Calculated properties

When orthorhombic iridium monosilicide (011)/tetragonal AgYTe2(101) is calculated with r2SCAN+rVV10 (remark: this method failed a lab check: work of separation), the separation work is 1.18 J/m^2.
When orthorhombic zirconium monosilicide (111)/cubic zirconia(111) is calculated with r2SCAN+rVV10 (remark: this method failed a lab check: work of separation), the separation work is 1.18 J/m^2.
When tetragonal protactinium(110)/tetragonal tin(110) is calculated with r2SCAN+rVV10, the separation work is 2.27 J/m^2, the closest atomic contact across the interface is 3.13 Å and the Φ(Pa) − Φ(Sn) is -0.837 eV.
When orthorhombic V2B3(010)/cubic copper(110), coincidence cell 4 is calculated with r2SCAN+rVV10, the separation work is 3.85 J/m^2, the closest atomic contact across the interface is 2.11 Å and the Φ(V2B3) − Φ(Cu) is -0.404 eV.
When cubic sodium sulfide (111)/tetragonal magnesium fluoride (100), coincidence cell 2 is calculated with r2SCAN+rVV10, the separation work is 0.238 J/m^2, the closest atomic contact across the interface is 2.29 Å and the dipole potential step across the interface is -0.435 eV.
We ran r2SCAN+rVV10 on tetragonal molybdenum disilicide (001)/hexagonal magnesium(0001) and found that its separation work is 2.07 J/m^2, its closest atomic contact across the interface is 2.57 Å and its Φ(MoSi2) − Φ(Mg) is 0.766 eV.
We ran r2SCAN+rVV10 on P4/nmm LaOCl(001) on Fm-3m Li2S(111) and found that its separation work is 0.23 J/m^2, its closest atomic contact across the interface is 2.55 Å and its dipole potential step across the interface is -0.03 eV.
When F-43m SiGe(110) on R-3m KNdTe2(10-14) is calculated with r2SCAN+rVV10, the separation work is 0.66 J/m^2, the closest atomic contact across the interface is 2.64 Å and the dipole potential step across the interface is 0.92 eV.
When hexagonal vanadium aluminum carbide (0001)/cubic strontium oxide (100) is calculated with r2SCAN+rVV10 (remark: this method failed a lab check: work of separation), the separation work is 0.844 J/m^2.
We ran r2SCAN+rVV10 on Pm-3m HfIr3(100) on P63/mmc SrCuAs(10-10) (remark: this method failed a lab check: work of separation) and found that its separation work is 2.35 J/m^2.
We ran r2SCAN+rVV10 on tetragonal tin monoxide (001)/tetragonal CaZnF4(001) and found that its separation work is 0.51 J/m^2, its closest atomic contact across the interface is 3.14 Å and its dipole potential step across the interface is -0.10 eV.
We ran r2SCAN+rVV10 on P42/nmc ZrO2(100) on P42/mnm MgF2(100), fit 2 and found that its separation work is 1.15 J/m^2, its closest atomic contact across the interface is 1.96 Å and its dipole potential step across the interface is -2.30 eV.
When orthorhombic PtGeSe(010)/orthorhombic Cs2P3(111) is calculated with r2SCAN+rVV10, the separation work is 0.493 J/m^2, the closest atomic contact across the interface is 3.44 Å and the dipole potential step across the interface is 2.73 eV.
When cubic lithium orthoniobate (110)/orthorhombic indium oxyfluoride (101) is calculated with r2SCAN+rVV10, the separation work is 1.22 J/m^2, the closest atomic contact across the interface is 1.87 Å and the dipole potential step across the interface is 0.0188 eV.
We ran r2SCAN+rVV10 on indium monoselenide (0001) (P-6m2)/trigonal InSiTe3(0001) and found that its separation work is 0.27 J/m^2, its closest atomic contact across the interface is 3.91 Å and its dipole potential step across the interface is 0.10 eV.
We ran r2SCAN+rVV10 on cubic palladium(100)/tetragonal Y2BiO2(101), coincidence cell 4 and found that its separation work is 2.20 J/m^2, its closest atomic contact across the interface is 2.63 Å and its Φ(Pd) − Φ(Y2BiO2) is 1.60 eV.
We ran r2SCAN+rVV10 on the tungsten(110)/pentatungsten trisilicide (101) interface and found that its ideal work of separation (W_sep) is 5.12 J/m^2, its adhesion energy Wad (capped at twice the metal's surface energy) is 5.12 J/m^2, its Young contact angle θY is 72 degrees and its interfacial distance is 1.97 Å.
We ran r2SCAN+rVV10 on cubic titanium nickel tin (110)/tetragonal AlInAs2(100) [zincblende (110)] and found that its separation work is 2.50 J/m^2, its closest atomic contact across the interface is 2.35 Å and its dipole potential step across the interface is 0.07 eV.
We ran r2SCAN+rVV10 on tetragonal silver indium sulfide (110)/orthorhombic germanium monosulfide (100) and found that its separation work is 0.34 J/m^2, its closest atomic contact across the interface is 2.73 Å and its dipole potential step across the interface is 0.57 eV.
When Cu(001) on N-ended Ta2N(−12−11) (ε-Fe2N structure) is calculated with r2SCAN+rVV10, the ideal work of separation (W_sep) is 2.85 J/m^2, the adhesion energy Wad (capped at twice the metal's surface energy) is 2.85 J/m^2, the Young contact angle θY is 66 degrees and the interfacial distance is 1.38 Å.
When cubic FeNi3(110)/orthorhombic CaPtO3(110) is calculated with r2SCAN+rVV10 (remark: this method failed a lab check: work of separation), the separation work is 3.38 J/m^2.
When P63/mmc BaNiO3(10-10) on Ibam SiS2(100) is calculated with r2SCAN+rVV10, the separation work is 0.16 J/m^2, the closest atomic contact across the interface is 3.18 Å and the dipole potential step across the interface is -0.13 eV.
We ran r2SCAN+rVV10 on the sodium(110)/YLF(112) interface (remark: this method failed a lab check: a work of adhesion's change between two substrates) and found that its ideal work of separation (W_sep) is 0.28 J/m^2, its adhesion energy Wad (capped at twice the metal's surface energy) is 0.28 J/m^2 and its Young contact angle θY is 85 degrees.
When cubic zirconium dodecaboride (111)/hexagonal Ti2AlC(0001) is calculated with r2SCAN+rVV10, the separation work is 8.38 J/m^2, the closest atomic contact across the interface is 2.38 Å and the Φ(ZrB12) − Φ(Ti2AlC) is 1.30 eV.